Computed values

## As₆Eu₄Ir₇ (Im-3m, no. 229)
PBE+U results
remark: another spin order may be lower
net moment: 27.47 μB/formula unit

## In₁₆O₁₇ (I-4m2, no. 119)
DFT-r2SCAN results
magnetic moment: 0.00 μB per formula unit

## tritin tetraoxide (P2₁/c, no. 14)
r2SCAN+rVV10 results
total spin moment: 0.00 μB/formula unit

## B₅ThY (C2/c, no. 15)
DFT-r2SCAN results
net magnetic moment: 0.00 μB per formula unit

## GePb₂SnTe₄ (Cm, no. 8)
DFT-HSE06 results
magnetic moment per formula unit: 0.00 μB

## Ca₂GeHg (Fm-3m, no. 225)
DFT-r2SCAN results
total spin moment: 0.00 μB/formula unit

## Cu₃O₄Ta (P-62m, no. 189)
DFT-r2SCAN results
total spin moment: 0.00 μB/formula unit

## MgMnTe₂ (R3m, no. 160)
DFT-PBE results
remark: not the ground state
total magnetic moment per formula unit: 5.0 μB

## Al₂C₂Ta₂Zr (R-3m, no. 166)
DFT-r2SCAN results
magnetic moment per formula unit: 0.00 μB

## BCl₂KO₃Zn₂ (R32, no. 155)
DFT-HSE06 results
net magnetic moment: 0.00 μB per formula unit

## vanadium(IV) selenide (P-3m1, no. 164)
DFT-HSE06 results
remark: not the ground state; doubtful
net magnetic moment: 1.12 μB per formula unit

## Dy₆LaO₃₆Pr₁₇ (P1, no. 1)
DFT-r2SCAN results
remark: 4f moments left out
total spin moment: 0.00 μB/formula unit

## Ga₂O₅Si (Pnnm, no. 58)
DFT-r2SCAN results
magnetic moment: 0.00 μB per formula unit

## Ba₃OPt (Pnma, no. 62)
r2SCAN+rVV10 results
total spin moment per formula unit: 0.00 μB

## indium(II) sulfide (P4₂/m, no. 84)
DFT-HSE06 results
magnetic moment per formula unit: 0.00 μB

## OsTa₃ (Fm-3m, no. 225)
DFT-PBE results
net moment per formula unit: 0.00 μB

## uranium monobismuthide (Fm-3m, no. 225)
DFT-PBEsol results
remark: another spin order may be lower
total magnetic moment: 2.77 μB per formula unit

## MnN₂Sr (P-1, no. 2)
DFT-r2SCAN results
magnetic moment per formula unit: 0.00 μB

## CoMn₂Ru₃Sn₂ (Fmmm, no. 69)
DFT-r2SCAN results
remark: another spin order may be lower
total spin moment: 8.21 μB per formula unit

## rubidium iron molybdate (P-3m1, no. 164)
rev-vdW-DF2 results
remark: in its own antiferromagnetic order
magnetic moment per formula unit: 0.00 μB

## TiNbPd2 (P4/mmm)
DFT-r2SCAN results
total spin moment: 0.00 μB/formula unit

## MnPbSc (P6₃/mmc, no. 194)
MS-PBEl results
remark: another spin order may be lower
net moment: 3.14 μB/formula unit

## Br₂GeSr₃ (C2/m, no. 12)
DFT-HSE06 results
net moment per formula unit: 0.00 μB

## Ag3CuS2 (I41/a)
DFT-r2SCAN results
net magnetisation per formula unit: 0.00 μ_B